Computed values

We ran PBEsol on BeHg2O3 [Imm2] and found that its unit-cell volume (12 atoms) is 153.5 Å³ and its volume per atom is 12.79 Å³.
When Li2Cu3(SeO3)2(SeO4)2 [C2/c] is calculated with r2SCAN, the unit-cell volume is 1177 Å³, the number of formula units Z is 4 and the volume per atom is 12.79 Å³.
We ran MACE-MPA-0 (machine-learned potential) on alpha-CsPbI3 [Pm-3m] and found that its unit-cell volume (5 atoms) is 263.4 Å³.
We ran PBE+U on LiCu3V2F12 [Cmmm] and found that its unit-cell volume (36 atoms) is 449.6 Å³.
We ran r2SCAN on LaOS [Cmce] and found that its unit-cell volume is 469.4 Å³, its number of atoms in the cell is 24 and its volume per atom is 19.56 Å³.
We ran PBEsol on YTiGe [I4/mmm] and found that its unit-cell volume (Z = 4) is 244.3 Å³.
We ran r²SCAN+rVV10 on Sr2PbO4 (strontium orthoplumbate) [Pbam] and found that its unit-cell volume (14 atoms) is 217.3 Å³.
When TiBiFe2O6 [R3] is calculated with PBE, the unit-cell volume (hexagonal axes) is 356.1 Å³ and the number of formula units Z is 3.
When Ni3Pd3Sn2 [Pmm2] is calculated with PBEsol, the unit-cell volume is 113.5 Å³ and the number of formula units Z is 1.
We ran BEEF-vdW on CoCuAl [I4mm] and found that its unit-cell volume is 72.59 Å³ and its number of formula units Z is 2.
When Zn2SnSiP4 [I-4] is calculated with HSE06, the unit-cell volume is 334.1 Å³ and the number of formula units Z is 2.
We ran rVV10 on MoSe2 (molybdenum(IV) selenide) [R-3m] and found that its unit-cell volume (hexagonal axes) is 188.9 Å³, its number of formula units Z is 3 and its volume per atom is 20.99 Å³.